Simulation summary

With PBEsol, we obtain for sudburyite (palladium monoantimonide) (P6_3/mmc) a cell volume (4 atoms) of 80.62 Å³. Calculations on monoclinic InAlO (Pm) with r2SCAN yield a unit cell volume of 1261 Å³ and a number of atoms in the cell of 78. Calculations on orthorhombic ScTeCl (Cccm) with r2SCAN+rVV10 yield a unit cell volume (Z = 8) of 718.8 Å³ and a volume per atom of 29.95 Å³. With PBEsol, we obtain for tetragonal Ru3InSi2 (P4/mmm) a volume of the unit cell of 81.72 Å³ and a number of atoms in the cell of 6. Calculations on orthorhombic MgZn2Se3 (Imm2) with r2SCAN+rVV10 yield a volume of the conventional unit cell of 283.3 Å³ and a number of formula units Z of 2. With HSE06, we obtain for Ca2Au2AsP (P3m1) (remark: doubtful) a unit-cell volume of 130.3 Å³ and a number of formula units Z of 1. Calculations on orthorhombic CsKLiCl3 (Cmcm) with r2SCAN+rVV10 yield a cell volume V (Z = 4) of 737.0 Å³. Calculations on rhombohedral BiZnO3 (R3) with r2SCAN yield a cell volume (hexagonal axes) of 380.4 Å³ and a number of atoms in the cell of 30. With PBEsol, we obtain for orthorhombic InGa2As3 (Imm2) a unit cell volume (12 atoms) of 293.0 Å³ and a volume per atom of 24.41 Å³. Calculations on monoclinic Cu2CdGeSeS3 (Cm) with r2SCAN yield a volume of the unit cell of 328.8 Å³ and a number of atoms in the cell of 16. Calculations on monoclinic Y3ScAl2In2N8 (P2/m) with MACE-MPA-0 (machine-learned potential) yield a unit-cell volume (Z = 1) of 196.8 Å³. Calculations on tetragonal Li2Mg2RhPdZn2 (P-4m2) with r2SCAN yield a unit-cell volume of 117.5 Å³ and a number of formula units Z of 1. With r2SCAN, we obtain for rhombohedral Rh3Zn2Ge2 (R-3m) a cell volume (hexagonal axes) of 309.5 Å³ and a number of formula units Z of 3. With rVV10, we obtain for cubic TaGe (F-43m) a conventional cell volume of 202.8 Å³ and a number of atoms in the cell of 8. With MACE-MPA-0 (machine-learned potential), we obtain for monoclinic CdSn5O6 (Cm) a cell volume V of 454.2 Å³, a number of formula units Z of 2 and a volume per atom of 18.93 Å³. Calculations on monoclinic AgCd2InS4 (Cm) with r2SCAN+rVV10 yield a cell volume (Z = 2) of 394.4 Å³ and a volume per atom of 24.65 Å³. With PBE, we obtain for tetragonal HfZrSi2O8 (I-4m2) a unit cell volume of 267.1 Å³ and a number of formula units Z of 2. With PET-OMat-S (machine-learned potential), we obtain for tetragonal ZrTaNi2Ge4 (P4mm) a volume of the unit cell (Z = 1) of 125.0 Å³. Calculations on orthorhombic Hf2CoPt3Si4 (C222) with PBEsol yield a unit cell volume of 300.7 Å³ and a number of atoms in the cell of 20. Calculations on cubic GeC2As4 (Pn-3m) with r2SCAN yield a conventional cell volume of 1037 Å³ and a number of atoms in the cell of 14. Calculations on delafossite silver indium oxide with PBE yield a cell volume (hexagonal axes, Z = 3) of 184.2 Å³. With r2SCAN, we obtain for Heusler Ru2MnGa (Fm-3m) a cell volume (Z = 4) of 211.5 Å³. With PBEsol, we obtain for hexagonal Y3CF5 (P-62m) a unit cell volume (Z = 1) of 127.8 Å³. Calculations on ZrTaMo6 (Amm2) with MACE-MPA-0 (machine-learned potential) yield a unit cell volume (16 atoms) of 266.5 Å³.